1. PdTaTe5 (Cmcm): DFT-PBE density 7.29 g/cm³, energy above competing phases -25 meV/atom, cohesive energy 3.76 eV/atom, states at Fermi level 0.27 per eV per atom
2. Ta2VWN6 (No. 25): DFT-r2SCAN density 11.65 g/cm³, energy above competing phases 193 meV/atom, cohesive energy 6.63 eV/atom, states at Fermi level 0.15 per eV per atom
3. RbSbO3 (No. 148): optB86b-vdW density 5.06 g/cm³
4. GdY3Au4 (No. 229): DFT-r2SCAN density 10.84 g/cm³, energy above competing phases 39 meV/atom, cohesive energy 4.66 eV/atom, states at Fermi level 0.55 per eV per atom